Calculated properties

When Nb₃PTe₃ [P6₃/m, #176] is calculated with r²SCAN, the optical absorption per unit volume of a small spherical particle in water between 400 and 700 nm is 14 μm²/μm³ and the optical absorption per unit volume of a small spherical particle in water between 700 and 1350 nm is 7.0 μm²/μm³.
When the strontium magnesium tin germanide SrMg₂SnGe [I4mm, #107] is calculated with r²SCAN, the optical absorption per unit volume of a small spherical particle in water between 400 and 700 nm is 12 μm²/μm³ and the optical absorption per unit volume of a small spherical particle in water between 700 and 1350 nm is 3.1 μm²/μm³.
We ran r²SCAN on intermetallic La₂Pt₃AuAl₄ [P-4m2, #115] and found that its optical absorption per unit volume of a small spherical particle in water between 400 and 700 nm is 27 μm²/μm³ and its optical absorption per unit volume of a small spherical particle in water between 700 and 1350 nm is 5.1 μm²/μm³.
We ran r²SCAN on Ba2IrN2 [I4/mmm] and found that its optical absorption per unit volume of a small spherical particle in water between 400 and 700 nm is 5.5 μm²/μm³ and its optical absorption per unit volume of a small spherical particle in water between 700 and 1350 nm is 5.7 μm²/μm³.
We ran r2SCAN+rVV10 on Ti2IrSe6 [C2/m] and found that its optical absorption per unit volume of a small spherical particle in water between 400 and 700 nm is 11 μm²/μm³ and its optical absorption per unit volume of a small spherical particle in water between 700 and 1350 nm is 4.9 μm²/μm³.
When the nickel germanide NiGe₄ [I4/mmm, #139] is calculated with r²SCAN, the optical absorption per unit volume of a small spherical particle in water between 400 and 700 nm is 11 μm²/μm³ and the optical absorption per unit volume of a small spherical particle in water between 700 and 1350 nm is 2.7 μm²/μm³.
When Co2TiSi [Fm-3m] is calculated with r²SCAN, the optical absorption per unit volume of a small spherical particle in water between 400 and 700 nm is 4.0 μm²/μm³ and the optical absorption per unit volume of a small spherical particle in water between 700 and 1350 nm is 3.0 μm²/μm³.
When V₄Si₂CN [P-3m1, #164] is calculated with r²SCAN, the optical absorption per unit volume of a small spherical particle in water between 400 and 700 nm is 16 μm²/μm³ and the optical absorption per unit volume of a small spherical particle in water between 700 and 1350 nm is 4.2 μm²/μm³.
We ran r2SCAN+rVV10 on the indium hafnium telluride InHf₄Te₈ [R-3m, #166] and found that its optical absorption per unit volume of a small spherical particle in water between 400 and 700 nm is 17 μm²/μm³ and its optical absorption per unit volume of a small spherical particle in water between 700 and 1350 nm is 4.1 μm²/μm³.
When intermetallic TaNb₁₄Au [P4/mmm, #123] is calculated with r²SCAN, the optical absorption per unit volume of a small spherical particle in water between 400 and 700 nm is 13 μm²/μm³ and the optical absorption per unit volume of a small spherical particle in water between 700 and 1350 nm is 3.2 μm²/μm³.
When intermetallic Ti₃W [Fm-3m, #225] is calculated with r²SCAN, the optical absorption per unit volume of a small spherical particle in water between 400 and 700 nm is 14 μm²/μm³ and the optical absorption per unit volume of a small spherical particle in water between 700 and 1350 nm is 6.0 μm²/μm³.
When intermetallic MgAu₂In [Pmmn, #59] is calculated with r²SCAN, the optical absorption per unit volume of a small spherical particle in water between 400 and 700 nm is 9.8 μm²/μm³ and the optical absorption per unit volume of a small spherical particle in water between 700 and 1350 nm is 2.8 μm²/μm³.
When intermetallic Ta₃Ni₂Pt₃ [Immm, #71] is calculated with r²SCAN, the optical absorption per unit volume of a small spherical particle in water between 400 and 700 nm is 12 μm²/μm³ and the optical absorption per unit volume of a small spherical particle in water between 700 and 1350 nm is 4.4 μm²/μm³.
When AlB2-type MnB₂ [P6/mmm, #191] is calculated with r²SCAN, the optical absorption per unit volume of a small spherical particle in water between 400 and 700 nm is 17 μm²/μm³ and the optical absorption per unit volume of a small spherical particle in water between 700 and 1350 nm is 5.4 μm²/μm³.
When YScAuIn [F-43m] is calculated with r²SCAN, the optical absorption per unit volume of a small spherical particle in water between 400 and 700 nm is 16 μm²/μm³ and the optical absorption per unit volume of a small spherical particle in water between 700 and 1350 nm is 8.3 μm²/μm³.
We ran r2SCAN+rVV10 on SrCa2Zn2Si2 [R-3m] and found that its optical absorption per unit volume of a small spherical particle in water between 400 and 700 nm is 19 μm²/μm³ and its optical absorption per unit volume of a small spherical particle in water between 700 and 1350 nm is 6.9 μm²/μm³.